First-principles data

Within spin-polarised G0W0 from r2SCAN (with PBEsol+U's spin-orbit coupling added), ordered Ba0.5Sr0.5Fe2O4 in P-31m, #162 (start: r²SCAN) is found to have a band gap by G0W0 from r2SCAN with spin-orbit coupling of 4.21 eV, a splitting of the conduction edge between the spins by G0W0 from r2SCAN with spin-orbit coupling of 0.00 eV and a margin from the conduction edge up to the lowest empty d level by G0W0 from r2SCAN with spin-orbit coupling of 0.00 eV.